Calculated properties

crystal	symmetry	theory	hole mass (harmonic mean over directions) [m_e]
BeCu2GeS4	#121	PBEsol+D3	0.296